Simulation summary

[r2SCAN+rVV10] hexagonal C(0001)/monoclinic ScNbO4(010) (remark: this method failed a lab check: work of separation): work of separation = 0.336 J/m^2